DFT results

crystal  symmetry  functional  remark  result
cubic ZrOS  -  PET-OMAD-S (machine-learned potential)  -  cell volume V (12 atoms) 182.6 Å³
bronze-phase TiO2  -  rigid-ion Morse (force field)  doubtful: it relaxed to a cell whose proportions differ from the given one's by over 8%  cell volume (Z = 8) 294.1 Å³
Hf2Sb3Te  Cm  r2SCAN meta-GGA  -  unit-cell volume (Z = 2) 299.0 Å³
KBa7V4O16TeI  P1  r2SCAN meta-GGA  -  unit cell volume 644.1 Å³; number of formula units Z 1